DFT results

compound & symmetry & case & theory & remark & result \\
\hline
orthorhombic KTl3Cl4 & Cmmm, #65 & - & r2SCAN+rVV10 & - & E_f -1.45 eV atom⁻¹ \\
triclinic Ca3LaCr2Ti2O12 & P1, #1 & - & r2SCAN+U & - & E_f -3.18 eV atom⁻¹ \\
Hg3ZnTe4 & I-42m & - & r2SCAN+rVV10 & - & E_f -0.25 eV atom⁻¹ \\
AlAs(100) on top of ZnSnP2(100), coincidence cell 2 & - & - & r2SCAN+rVV10 & - & ideal work of adhesion 2.39 J/m2; minimum atom–atom separation across the interface 2.37 Å; interfacial dipole shift 0.79 eV \\
rhombohedral Zn2Cr3AlSe8 & R-3m, #166 & - & HSE06 & - & calculated widest DOS gap near the Fermi level EF 1.390 eV; calculated HOMO-LUMO energy gap ΔEHL 1.390 eV; highest spin magnetic moment among all atomic sites 3.122 μB \\
orthorhombic In3BP4 & Amm2, #38 & - & SG4 & - & minimum optical phonon frequency ω_min at the Γ point (imaginary modes negative) 36.70 1/cm \\
orthorhombic AgIn2SbTe2 & Cmc2_1, #36 & - & r2SCAN+rVV10 & - & Pugh's ratio B/G 2.89; vl 3.17 km s⁻¹; transverse sound velocity 1.54 km s⁻¹; average acoustic velocity 1.73 km s⁻¹; Debye temperature 159 K; lower limit of lattice thermal conductivity 0.33 W/mK \\
RhSeF & P3m1 & - & r2SCAN+rVV10 & - & ΔE_hull 0.0 meV atom⁻¹; E_coh 4.27 eV atom⁻¹; theoretical density 6.92 g cm⁻³ \\
monoclinic Zr3Au4Zn2 & C2/m, #12 & - & r2SCAN & - & logarithmic volume derivative of the magnetic moment 4.85; bulk modulus (K) 134 GPa \\
tetragonal K2RuOsP2 & P-4m2, #115 & - & r2SCAN+rVV10 & - & E_exfol 14.4 meV/Å²; energy of exfoliation 39 meV atom⁻¹; Fermi-level DOS of the isolated layer 0.26 per eV per atom; monolayer WF 2.14 eV; geometric thickness of one layer (without vdW radii) 5.68 Å \\
Y2AgAu3Zn4 & P-4m2 & - & r2SCAN & - & Bader volume averaged over Y sites 16.5 Å^3; Bader volume averaged over Ag sites 19.8 Å^3; Bader volume averaged over Au sites 26.0 Å^3; Bader volume averaged over Zn sites 15.4 Å^3 \\
CaIn2P2(0001) on top of GaAs(111)B, coincidence cell 2 & - & - & r2SCAN+rVV10 & - & ideal work of separation (W_sep) 1.69 J/m2; closest atomic contact across the interface 2.56 Å; interface dipole potential step ΔV -0.986 eV \\
TiRu on Si(110) & - & - & r2SCAN & - & energy per unit interface area 0.66 J/m2 \\
Heusler Ni2TiSn & - & - & r2SCAN & - & imaginary part of the interband dielectric function at 0.5 eV 21; imaginary part of the interband dielectric function at 0.75 eV 26; imaginary part of the interband dielectric function at 1 eV 28; imaginary part of the interband dielectric function at 1.25 eV 17; imaginary part of the interband dielectric function at 1.5 eV 9.7; imaginary part of the interband dielectric function at 2 eV 15 \\
hexagonal Zr2Mo3Ir & P6_3/mmc, #194 & - & r2SCAN & - & B0 214 GPa \\
monoclinic Ba2SiF8 & C2/m, #12 & - & SCAN+rVV10 & doubtful & directionally averaged hole effective mass (harmonic mean) 2.634 m₀ \\
orthorhombic Mn(N2H4)(SO4) & Pccn, #56 & (011) facet & r2SCAN & - & surface energy 0.48 J/m2 \\
tetragonal NdBi2O4Br & P4/mmm, #123 & substitutional selenium impurity at the bromine site & HSE06 & further charges may be stable; 4f levels left out & donor level (+/0) above Ev 0.40 eV; donor level (+/0) below Ec 1.73 eV; acceptor level (0/−) above Ev 1.12 eV; acceptor level (0/−) below Ec 1.01 eV \\
cubic ScMgZn2 & Fm-3m, #225 & - & r2SCAN & - & scandium 3d occupation number per atom 2.5; band center ε_3d − EF of occupied Sc states -1.80 eV; zinc 3d occupation number per atom 10; band center ε_3d − EF of occupied Zn states -7.58 eV \\
monoclinic Ga2Al4P5As & Cm, #8 & +1% biaxial strain in the (001) plane & LDA & - & directionally averaged hole effective mass (harmonic mean) 0.280 m₀ \\
rhombohedral BaNiSe2O8 & R-3, #148 & - & MS0 & - & electron effective mass 0.55 m₀ \\
elemental silicon-I & - & - & r2SCAN & - & E_f 0.00 eV atom⁻¹ \\
monoclinic HfPd2Se6 & C2/m, #12 & +2% biaxial strain in the (010) plane & rev-vdW-DF2 & doubtful: the gap is so narrow that the bands may be crossed or inverted & calculated minimum direct band gap 0.424 eV \\
CuAl2(211) on top of InPO4(112) & - & - & r2SCAN+rVV10 & this method failed a lab check: work of separation & ideal work of separation (W_sep) 1.54 J/m2 \\